First-principles data

CrGd₈Te₁₃Cl [Cmc2₁, #36]
functional: r2SCAN+rVV10
electronic density of states N(E_F) with SO coupling: 0.05 per eV per atom

ZrBaN₂O₈ [P3̄m1, #164]
functional: HSE06+BSE
binding energy of the first direct exciton: 0.903 eV
index of refraction at 589 nm (excitons included): 1.919

Ga₅NP₄(100) slab [Imm2, #44], 3.7 Å slab
functional: PET-OMAD-S (machine-learned potential)
specific surface energy: 0.67 J m-2

IrLiRb₂Cl₆ [P3̄m1, #164]
functional: r2SCAN+rVV10
cohesive energy with SOC: 3.50 eV atom⁻¹